Simulation summary

According to r2SCAN+U, Tl3Zn2MnF9 (P-3m1) has a Mn NQCC (absolute value) of 1.85 MHz and a highest nuclear quadrupole resonance frequency of manganese of 0.554 MHz.